Calculated properties

* In2 O1 Sc6 (Fm-3m): MACE-MPA-0 (machine-learned potential) volume of the conventional unit cell 735.6 Å³, number of formula units Z 4, volume per atom 20.43 Å³
* Ag3 Sb1 (Pmm2): DFT (PBE) volume of the conventional unit cell 80.51 Å³, number of formula units Z 1
* Bi3SbTe6 (R-3m): r2SCAN+rVV10 volume of the conventional unit cell (hexagonal axes) 2071 Å³, number of atoms in the cell 60
* Be2 N2 Ti4 Zr1 (I4/mmm): r2SCAN meta-GGA volume of the conventional unit cell 225.0 Å³, number of atoms in the cell 18
* Ga4 Sb2 Se1 Sn1 (I-42m): r2SCAN meta-GGA volume of the conventional unit cell 446.1 Å³, number of atoms in the cell 16, volume per atom 27.88 Å³
* lithium borofluoride (P3_121): r2SCAN meta-GGA volume of the conventional unit cell (18 atoms) 219.1 Å³, volume per atom 12.17 Å³
* Ba1 O8 Se1 V2 (Pnma): BEEF-vdW volume of the conventional unit cell 731.5 Å³, number of formula units Z 4
* Cd3 S2 Se1 (Imm2): PET-OMat-S (machine-learned potential) volume of the conventional unit cell 328.1 Å³, number of formula units Z 2